DFT results

| compound | symmetry | method | result |
|---|---|---|---|
| BrCl | Cmcm, no. 63 | r2SCAN + spin-orbit coupling | spin splitting of the valence band 0.00 meV; valence-band spin-splitting coefficient α 0.00 eV Å; conduction-band spin splitting 0.00 meV; coefficient α of the linear-in-k spin splitting in the conduction band 0.00 eV Å |
| CdSeCl | P2/m, no. 10 | r2SCAN + spin-orbit coupling | spin splitting of the valence band 0.00 meV; valence-band spin-splitting coefficient α 0.00 eV Å; conduction-band spin splitting 0.00 meV; coefficient α of the linear-in-k spin splitting in the conduction band 0.00 eV Å |
| rhombohedral BS | - | r2SCAN + spin-orbit coupling | spin splitting of the valence band 0.00 meV; valence-band spin-splitting coefficient α 0.00 eV Å; conduction-band spin splitting 0.00 meV; coefficient α of the linear-in-k spin splitting in the conduction band 0.00 eV Å |
| In2Se2S | C2/m | r2SCAN + spin-orbit coupling | spin splitting of the valence band 0.00 meV; valence-band spin-splitting coefficient α 0.00 eV Å; conduction-band spin splitting 0.00 meV; coefficient α of the linear-in-k spin splitting in the conduction band 0.00 eV Å |
| C₆H₁₈I₄N₂Pb | P2₁/c, no. 14 | r2SCAN + spin-orbit coupling | spin splitting of the valence band 0.00 meV; valence-band spin-splitting coefficient α 0.00 eV Å; conduction-band spin splitting 0.00 meV; coefficient α of the linear-in-k spin splitting in the conduction band 0.00 eV Å |
| C₆H₆N₄O₄ | P-1, no. 2 | r2SCAN + spin-orbit coupling | spin splitting of the valence band 0.00 meV; valence-band spin-splitting coefficient α 0.00 eV Å; conduction-band spin splitting 0.00 meV; coefficient α of the linear-in-k spin splitting in the conduction band 0.00 eV Å |
| ordered Zr₀.₅Ti₀.₅IrSb | Pm, no. 6 | r2SCAN + spin-orbit coupling | spin splitting of the valence band 0.00 meV; conduction-band spin splitting 0.00 meV |
| AlTeBr | P21/c | r2SCAN + spin-orbit coupling | spin splitting of the valence band 0.00 meV; valence-band spin-splitting coefficient α 0.00 eV Å; conduction-band spin splitting 0.00 meV; coefficient α of the linear-in-k spin splitting in the conduction band 0.00 eV Å |
| Ba2OF2 | Ibam | r2SCAN + spin-orbit coupling | spin splitting of the valence band 0.00 meV; valence-band spin-splitting coefficient α 0.00 eV Å; conduction-band spin splitting 0.00 meV; coefficient α of the linear-in-k spin splitting in the conduction band 0.00 eV Å |
| C₁₇H₁₄BrFO₂S | P-1, no. 2 | r2SCAN + spin-orbit coupling | spin splitting of the valence band 0.00 meV; valence-band spin-splitting coefficient α 0.00 eV Å; conduction-band spin splitting 0.00 meV; coefficient α of the linear-in-k spin splitting in the conduction band 0.00 eV Å |
| BaPoTeO6 | P312 | r2SCAN + spin-orbit coupling | spin splitting of the valence band 4 meV; conduction-band spin splitting 42 meV; coefficient α of the linear-in-k spin splitting in the conduction band 0.35 eV Å |
| Li4CaB10O16(OH)4 | Pnc2 | r2SCAN + spin-orbit coupling | spin splitting of the valence band 0.00 meV; conduction-band spin splitting 0.00 meV |
| La₂AgS₄ | P2₁/c, no. 14 | r2SCAN + spin-orbit coupling | spin splitting of the valence band 0.00 meV; valence-band spin-splitting coefficient α 0.00 eV Å; conduction-band spin splitting 0.00 meV; coefficient α of the linear-in-k spin splitting in the conduction band 0.00 eV Å |
| Zr₂At₃Br₃ | P-62m, no. 189 | r2SCAN + spin-orbit coupling | spin splitting of the valence band 0.00 meV; conduction-band spin splitting 1 meV; coefficient α of the linear-in-k spin splitting in the conduction band 0.07 eV Å |
| NaBS₄O₁₄ | P2₁/c, no. 14 | r2SCAN + spin-orbit coupling | spin splitting of the valence band 0.00 meV; valence-band spin-splitting coefficient α 0.00 eV Å; conduction-band spin splitting 0.00 meV; coefficient α of the linear-in-k spin splitting in the conduction band 0.00 eV Å |
| LiLaIn₂Cl₆ | C2/m, no. 12 | r2SCAN + spin-orbit coupling | spin splitting of the valence band 0.00 meV; valence-band spin-splitting coefficient α 0.00 eV Å; conduction-band spin splitting 0.00 meV; coefficient α of the linear-in-k spin splitting in the conduction band 0.00 eV Å |